Calculated properties

formula; space group; theory; remark; result
EuBN₂; R3̄c, No. 167; DFT (r2SCAN); -; site moments (Eu) 6.20 μB
Mo₂N(101) (I4₁/amd) deposited on BaSiO₃(001) (P2₁2₁2₁); -; r2SCAN+rVV10; this method failed a lab check: work of separation; work of separation 1.45 J/m²
ThIr₂Ge₂; P4/nmm, No. 129; DFT (r2SCAN); -; "shear modulus 69.6 GPa; Poisson ratio 0.34; density 13.8 g/cm³; hydrostatic bulk modulus 189 GPa; universal anisotropy index 0.07; bulk over shear modulus 2.72"
TiNiRuRh; Pmmm; DFT (r2SCAN); -; "field gradient Vzz (Ti) 0.74 ×10²¹ V/m²; field gradient's asymmetry (Ti) 0.72; quadrupole coupling size (Ti) 4.41 MHz; highest NQR line (Ti) 0.893 MHz; field gradient Vzz (Ni) -0.27 ×10²¹ V/m²; field gradient's asymmetry (Ni) 0.44"